| Formula | Space group | Theory | Remark | Result |
|---|---|---|---|---|
| CuSi2P3 | Cc | r2SCAN + SOC | The undoped crystal's own electrons and holes change the coefficient by 10 μV/K or more up to 10¹⁸ per cm³ at 600 K and up to 10¹⁹ at 900 K, and the second set's often at heavier doping and lower temperature too. Those values, of which some even have their sign reversed, hang on the gap, and on giving electrons and holes the same relaxation time. r2SCAN usually makes a gap too narrow. HSE06 gives these bands a gap of 0.98 eV | Seebeck coefficient at zero doping and 300 K with 1/τ(E) ∝ DOS(E) -531 μV K⁻¹; Seebeck coefficient at zero doping and 600 K with 1/τ(E) ∝ DOS(E) -279 μV K⁻¹; Seebeck coefficient at zero doping and 900 K with 1/τ(E) ∝ DOS(E) -171 μV K⁻¹ |
| Na2PdP2O7 | C2/c | r2SCAN + SOC | The holes are so heavy that they may hop rather than move in bands, which the calculation assumes | Seebeck coefficient at zero doping and 900 K with 1/τ(E) ∝ DOS(E) -47 μV K⁻¹ |
| Bi5CuS8 (bismuth copper sulfide) | C2, no. 5 | HSE06 + SOC | - | Seebeck coefficient at zero doping and 300 K with 1/τ(E) ∝ DOS(E) -545 μV K⁻¹; Seebeck coefficient at zero doping and 600 K with 1/τ(E) ∝ DOS(E) -302 μV K⁻¹; Seebeck coefficient at zero doping and 900 K with 1/τ(E) ∝ DOS(E) -221 μV K⁻¹ |
| SrZnPF | P4/nmm, no. 129 | HSE06 + SOC | - | Seebeck coefficient at zero doping and 900 K with 1/τ(E) ∝ DOS(E) -877 μV K⁻¹ |
| CaIr2Ge2 (calcium iridium germanide) | I4/mmm, no. 139 | r2SCAN + SOC | The undoped crystal's own electrons and holes change the coefficient by 10 μV/K or more up to 10²¹ per cm³ at 300 K, up to 10²¹ at 600 K and up to 10²¹ at 900 K, and the second set's often at heavier doping and lower temperature too. Those values, of which some even have their sign reversed, hang on the overlap, and on giving electrons and holes the same relaxation time | Seebeck coefficient at zero doping and 300 K with 1/τ(E) ∝ DOS(E) -1 μV K⁻¹; Seebeck coefficient at zero doping and 600 K with 1/τ(E) ∝ DOS(E) -1 μV K⁻¹; Seebeck coefficient at zero doping and 900 K with 1/τ(E) ∝ DOS(E) -3 μV K⁻¹ |
| half-Heusler YNiBi | F-43m, no. 216 | HSE06 + SOC | - | Seebeck coefficient at zero doping and 300 K with 1/τ(E) ∝ DOS(E) 284 μV K⁻¹; Seebeck coefficient at zero doping and 600 K with 1/τ(E) ∝ DOS(E) 165 μV K⁻¹; Seebeck coefficient at zero doping and 900 K with 1/τ(E) ∝ DOS(E) 121 μV K⁻¹ |
| calcium magnesium silicide | Pnma, no. 62 | HSE06 + SOC | - | Seebeck coefficient at zero doping and 300 K with 1/τ(E) ∝ DOS(E) 413 μV K⁻¹; Seebeck coefficient at zero doping and 600 K with 1/τ(E) ∝ DOS(E) 202 μV K⁻¹; Seebeck coefficient at zero doping and 900 K with 1/τ(E) ∝ DOS(E) 125 μV K⁻¹ |
| CuZnGaSe3 (copper zinc gallium selenide) | Cm, no. 8 | HSE06 + SOC | - | Seebeck coefficient at zero doping and 600 K with 1/τ(E) ∝ DOS(E) -965 μV K⁻¹; Seebeck coefficient at zero doping and 900 K with 1/τ(E) ∝ DOS(E) -639 μV K⁻¹ |
| ordered W0.5Mo0.5Se2 | P-6m2, no. 187 | HSE06 + SOC | - | Seebeck coefficient at zero doping and 600 K with 1/τ(E) ∝ DOS(E) 261 μV K⁻¹; Seebeck coefficient at zero doping and 900 K with 1/τ(E) ∝ DOS(E) 303 μV K⁻¹ |
| SrAgP (strontium silver phosphide) | P6_3/mmc, no. 194 | HSE06 + SOC | - | Seebeck coefficient at zero doping and 600 K with 1/τ(E) ∝ DOS(E) 544 μV K⁻¹; Seebeck coefficient at zero doping and 900 K with 1/τ(E) ∝ DOS(E) 462 μV K⁻¹ |
| tellurium | R-3, no. 148 | r2SCAN + SOC | The undoped crystal's own electrons and holes change the coefficient by 10 μV/K or more up to 10¹⁸ per cm³ at 600 K and up to 10²⁰ at 900 K, and the second set's often at heavier doping and lower temperature too. Those values hang on the gap, and on giving electrons and holes the same relaxation time. r2SCAN usually makes a gap too narrow. HSE06 gives these bands a gap of 0.77 eV | Seebeck coefficient at zero doping and 300 K with 1/τ(E) ∝ DOS(E) -283 μV K⁻¹; Seebeck coefficient at zero doping and 600 K with 1/τ(E) ∝ DOS(E) -90 μV K⁻¹; Seebeck coefficient at zero doping and 900 K with 1/τ(E) ∝ DOS(E) -12 μV K⁻¹ |
| V2Mo2O11 | R-3m | r2SCAN + SOC | The undoped crystal's own electrons and holes change the coefficient by 10 μV/K or more up to 10¹⁸ per cm³ at 600 K and up to 10¹⁹ at 900 K, and the second set's often at heavier doping and lower temperature too. Those values, of which some even have their sign reversed, hang on the gap, and on giving electrons and holes the same relaxation time. r2SCAN usually makes a gap too narrow. HSE06 gives these bands a gap of 1.74 eV | Seebeck coefficient at zero doping and 600 K with 1/τ(E) ∝ DOS(E) -761 μV K⁻¹; Seebeck coefficient at zero doping and 900 K with 1/τ(E) ∝ DOS(E) -516 μV K⁻¹ |